First-principles data

Substitutional N on the O site in CaGa$_2$O$_4$ (Pna2$_1$) (on the 4a site, fractional coordinates 0.09, 0.13, 0.52) was studied in r2SCAN with HSE06 band edges, where its PL band width W(300 K) for hole capture by the -1 state equals 0.67 eV.

Ca3ZnSn2 (Pnma) was studied in r2SCAN meta-GGA, where its nearest-neighbour Zn–Sn distance equals 2.70 angstrom and its nearest-neighbour Ca–Zn distance equals 3.12 angstrom.